{"formula": "TlAg2(CO3)2", "sg": "P-1", "xc": "r2SCAN", "electron effective mass me* along the a direction [m_0]": 1.1, "effective electron mass at 5° to the [01−1] direction [m_0]": 25}
{"formula": "Hf3Co8Ni", "sg": "R3m", "xc": "r2SCAN", "N_5d(EF) of Hf in states/(eV·Hf atom)": 0.52, "N_3d(EF) of Co in states/(eV·Co atom)": 0.79, "N_3d(EF) of Ni in states/(eV·Ni atom)": 0.82}
{"formula": "KCuC2", "sg": "P4/mmm", "xc": "SG4", "lowest zone-center optical phonon frequency (negative if imaginary) [cm^-1]": 58.78, "mean high-frequency relative permittivity": 3.877, "directionally averaged long-wavelength refractive index": 1.969}
{"formula": "Cs2Cd2F4BrCl", "sg": "I4mm", "case": "with the lattice vectors of Rb2Cd2F4BrCl", "xc": "r2SCAN", "static dielectric constant κ": 5.0}
{"formula": "PrCo(CN)6", "sg": "P63/mmc", "xc": "r2SCAN", "remark": "4f levels left out", "energy above the convex hull [meV per atom]": 245, "density ρ [g/cm³]": 1.77}
{"formula": "IrTe2/AlGaN2(000-1)", "xc": "r²SCAN with HSE06 band edges", "remark": "this method failed its lab check", "barrier height ΦBn [eV]": 2.98, "barrier height ΦBp [eV]": 1.20}
{"formula": "PtPd5As", "sg": "P4/mmm", "case": "Ga incorporated on the As sublattice, sublattice concentration 1/4", "xc": "optB86b-vdW", "DOS within ~0.4 eV of EF [states/eV per atom]": 0.907}
{"formula": "Cs2HfCl4Br2", "sg": "C2/m", "xc": "PBEsol", "remark": "doubtful", "hole eff. mass (directional harmonic avg.) [m_0]": 2.582}